{"compound": "C10H12CdN4O4", "space_group": "#2", "system": "conduction electrons", "method": "HSE06 + SOC", "maximum S²σ/τ at room temperature [×10¹⁰ W/(m K² s)]": 5.6, "maximum S²σ/τ at 600 K [×10¹⁰ W/(m K² s)]": 9.7, "maximum S²σ/τ at 900 K [×10¹⁰ W/(m K² s)]": 11}
{"compound": "La6Al2SiS14", "space_group": "#143", "system": "conduction electrons", "method": "r2SCAN + SOC", "maximum S²σ/τ at room temperature [×10¹⁰ W/(m K² s)]": 6.5, "maximum S²σ/τ at 600 K [×10¹⁰ W/(m K² s)]": 12, "maximum S²σ/τ at 900 K [×10¹⁰ W/(m K² s)]": 14}
{"compound": "ordered Cd0.5Zn0.5Se", "space_group": "#122", "system": "hole transport", "method": "r2SCAN + SOC", "maximum PF/τ at 600 K with a Seebeck coefficient of at least 100 μV/K in magnitude [×10¹⁰ W/(m K² s)]": 25}
{"compound": "hafnium disulfide", "space_group": "#166", "system": "hole transport", "method": "HSE06 + SOC", "maximum S²σ/τ at room temperature [×10¹⁰ W/(m K² s)]": 16, "maximum S²σ/τ at 600 K [×10¹⁰ W/(m K² s)]": 36, "maximum S²σ/τ at 900 K [×10¹⁰ W/(m K² s)]": 59}
{"compound": "thallium(I) arsenate", "space_group": "#173", "system": "conduction electrons", "method": "r2SCAN + SOC", "maximum S²σ/τ at room temperature [×10¹⁰ W/(m K² s)]": 21, "maximum S²σ/τ at 600 K [×10¹⁰ W/(m K² s)]": 42, "maximum S²σ/τ at 900 K [×10¹⁰ W/(m K² s)]": 58}
{"compound": "BeGeSb2", "space_group": "#122", "system": "conduction electrons", "method": "r2SCAN + SOC", "remark": "The undoped crystal's own electrons and holes change the coefficient by 10 μV/K or more up to 10¹⁹ per cm³ at 300 K, up to 10¹⁹ at 600 K and up to 10²⁰ at 900 K, and the second set's often at heavier doping and lower temperature too. Those values, of which some even have their sign reversed, hang on the gap, and on giving electrons and holes the same relaxation time. r2SCAN usually makes a gap too narrow. HSE06 gives these bands a gap of 0.36 eV", "maximum PF/τ at room temperature with a Seebeck coefficient of at least 100 μV/K in magnitude [×10¹⁰ W/(m K² s)]": 4.1, "maximum PF/τ at 600 K with a Seebeck coefficient of at least 100 μV/K in magnitude [×10¹⁰ W/(m K² s)]": 15}
{"compound": "ordered ZnSn0.5Ge0.5N2", "space_group": "#31", "system": "conduction electrons", "method": "r2SCAN + SOC", "maximum S²σ/τ at room temperature [×10¹⁰ W/(m K² s)]": 1.4, "maximum S²σ/τ at 600 K [×10¹⁰ W/(m K² s)]": 4.0, "maximum S²σ/τ at 900 K [×10¹⁰ W/(m K² s)]": 7.2}
{"compound": "Ca2In2O5", "space_group": "#46", "system": "conduction electrons", "method": "HSE06 + SOC", "maximum S²σ/τ at room temperature [×10¹⁰ W/(m K² s)]": 2.5, "maximum S²σ/τ at 600 K [×10¹⁰ W/(m K² s)]": 6.8, "maximum S²σ/τ at 900 K [×10¹⁰ W/(m K² s)]": 12}
{"compound": "Ag3NbS4", "space_group": "#215", "system": "hole transport", "method": "HSE06 + SOC", "maximum S²σ/τ at room temperature [×10¹⁰ W/(m K² s)]": 17, "maximum S²σ/τ at 600 K [×10¹⁰ W/(m K² s)]": 42, "maximum S²σ/τ at 900 K [×10¹⁰ W/(m K² s)]": 61}
{"compound": "AgCuCdSiSe4", "space_group": "#82", "system": "hole transport", "method": "HSE06 + SOC", "maximum PF/τ at room temperature with a Seebeck coefficient of at least 100 μV/K in magnitude [×10¹⁰ W/(m K² s)]": 14}
{"compound": "Ir3Ge7", "space_group": "Im-3m", "system": "electrons", "method": "r2SCAN + SOC", "remark": "The undoped crystal's own electrons and holes change the coefficient by 10 μV/K or more up to 10²⁰ per cm³ at 300 K, up to 10²¹ at 600 K and up to 10²¹ at 900 K, and the second set's often at heavier doping and lower temperature too. Those values, of which some even have their sign reversed, hang on the overlap, and on giving electrons and holes the same relaxation time. HSE06 gives these bands no gap", "maximum S²σ/τ at room temperature [×10¹⁰ W/(m K² s)]": 2.1, "maximum S²σ/τ at 600 K [×10¹⁰ W/(m K² s)]": 3.7, "maximum S²σ/τ at 900 K [×10¹⁰ W/(m K² s)]": 3.0}
{"compound": "MgCu2-type BaPd2", "system": "hole transport", "method": "HSE06 + SOC", "maximum S²σ/τ at room temperature [×10¹⁰ W/(m K² s)]": 0.84, "maximum S²σ/τ at 600 K [×10¹⁰ W/(m K² s)]": 2.8, "maximum S²σ/τ at 900 K [×10¹⁰ W/(m K² s)]": 3.7}
{"compound": "RhSnSbO6", "space_group": "P42nm", "system": "holes", "method": "r2SCAN + SOC", "remark": "The undoped crystal's own electrons and holes change the coefficient by 10 μV/K or more up to 10¹⁸ per cm³ at 900 K, and the second set's often at heavier doping and lower temperature too. Those values hang on the gap, and on giving electrons and holes the same relaxation time. r2SCAN usually makes a gap too narrow. HSE06 gives these bands a gap of 2.65 eV; The holes are so heavy that they may hop rather than move in bands, which the calculation assumes", "maximum S²σ/τ at room temperature [×10¹⁰ W/(m K² s)]": 13, "maximum S²σ/τ at 600 K [×10¹⁰ W/(m K² s)]": 15, "maximum S²σ/τ at 900 K [×10¹⁰ W/(m K² s)]": 15}
{"compound": "Bi3AsS3", "space_group": "#11", "system": "conduction electrons", "method": "HSE06 + SOC", "maximum S²σ/τ at room temperature [×10¹⁰ W/(m K² s)]": 7.8, "maximum S²σ/τ at 600 K [×10¹⁰ W/(m K² s)]": 24, "maximum S²σ/τ at 900 K [×10¹⁰ W/(m K² s)]": 43}
{"compound": "Cs2Au2SnS4", "space_group": "#70", "system": "conduction electrons", "method": "r2SCAN + SOC", "maximum S²σ/τ at room temperature [×10¹⁰ W/(m K² s)]": 5.3, "maximum S²σ/τ at 600 K [×10¹⁰ W/(m K² s)]": 10, "maximum S²σ/τ at 900 K [×10¹⁰ W/(m K² s)]": 15}
{"compound": "Ag2MgSiTe4", "space_group": "#121", "system": "conduction electrons", "method": "HSE06 + SOC", "maximum PF/τ at room temperature with a Seebeck coefficient of at least 100 μV/K in magnitude [×10¹⁰ W/(m K² s)]": 4.6}
{"compound": "ST12 germanium", "system": "conduction electrons", "method": "r2SCAN + SOC", "remark": "The undoped crystal's own electrons and holes change the coefficient by 10 μV/K or more up to 10¹⁸ per cm³ at 900 K, and the second set's often at heavier doping and lower temperature too. Those values hang on the gap, and on giving electrons and holes the same relaxation time. r2SCAN usually makes a gap too narrow. HSE06 gives these bands a gap of 0.93 eV", "maximum PF/τ at room temperature with a Seebeck coefficient of at least 100 μV/K in magnitude [×10¹⁰ W/(m K² s)]": 5.1, "maximum PF/τ at 600 K with a Seebeck coefficient of at least 100 μV/K in magnitude [×10¹⁰ W/(m K² s)]": 95}
{"compound": "Ruddlesden–Popper Cs2SnI2Cl2", "space_group": "I4/mmm", "system": "holes", "method": "HSE06 + SOC", "maximum S²σ/τ at room temperature [×10¹⁰ W/(m K² s)]": 5.8, "maximum S²σ/τ at 600 K [×10¹⁰ W/(m K² s)]": 11, "maximum S²σ/τ at 900 K [×10¹⁰ W/(m K² s)]": 14}
{"compound": "ordered Ga0.5Al0.5Sb", "space_group": "#160", "system": "conduction electrons", "method": "HSE06 + SOC", "maximum PF/τ at room temperature with a Seebeck coefficient of at least 100 μV/K in magnitude [×10¹⁰ W/(m K² s)]": 1.2, "maximum PF/τ at 600 K with a Seebeck coefficient of at least 100 μV/K in magnitude [×10¹⁰ W/(m K² s)]": 28}
{"compound": "2H-tungsten diselenide", "system": "hole transport", "method": "r2SCAN + SOC", "remark": "The undoped crystal's own electrons and holes change the coefficient by 10 μV/K or more up to 10¹⁸ per cm³ at 900 K, and the second set's often at heavier doping and lower temperature too. Those values hang on the gap, and on giving electrons and holes the same relaxation time. r2SCAN usually makes a gap too narrow. HSE06 gives these bands a gap of 1.40 eV", "maximum S²σ/τ at room temperature [×10¹⁰ W/(m K² s)]": 10, "maximum S²σ/τ at 600 K [×10¹⁰ W/(m K² s)]": 24, "maximum S²σ/τ at 900 K [×10¹⁰ W/(m K² s)]": 38}
{"compound": "NaBaBi", "space_group": "#189", "system": "hole transport", "method": "r2SCAN + SOC", "remark": "The undoped crystal's own electrons and holes change the coefficient by 10 μV/K or more up to 10¹⁸ per cm³ at 600 K and up to 10¹⁹ at 900 K, and the second set's often at heavier doping and lower temperature too. Those values, of which some even have their sign reversed, hang on the gap, and on giving electrons and holes the same relaxation time. r2SCAN usually makes a gap too narrow. HSE06 gives these bands a gap of 0.47 eV", "maximum S²σ/τ at room temperature [×10¹⁰ W/(m K² s)]": 4.9, "maximum S²σ/τ at 600 K [×10¹⁰ W/(m K² s)]": 11, "maximum S²σ/τ at 900 K [×10¹⁰ W/(m K² s)]": 17}
{"compound": "BaGeSi3O9", "space_group": "#188", "system": "hole transport", "method": "r2SCAN + SOC", "maximum S²σ/τ at room temperature [×10¹⁰ W/(m K² s)]": 12, "maximum S²σ/τ at 600 K [×10¹⁰ W/(m K² s)]": 24, "maximum S²σ/τ at 900 K [×10¹⁰ W/(m K² s)]": 29}
{"compound": "tin(IV) pyrophosphate", "space_group": "#2", "system": "conduction electrons", "method": "r2SCAN + SOC", "maximum S²σ/τ at room temperature [×10¹⁰ W/(m K² s)]": 3.3, "maximum S²σ/τ at 600 K [×10¹⁰ W/(m K² s)]": 8.9, "maximum S²σ/τ at 900 K [×10¹⁰ W/(m K² s)]": 15}
{"compound": "ordered Sn0.5Ge0.5O2", "space_group": "#109", "system": "conduction electrons", "method": "HSE06 + SOC", "maximum S²σ/τ at room temperature [×10¹⁰ W/(m K² s)]": 2.1, "maximum S²σ/τ at 600 K [×10¹⁰ W/(m K² s)]": 5.7, "maximum S²σ/τ at 900 K [×10¹⁰ W/(m K² s)]": 10}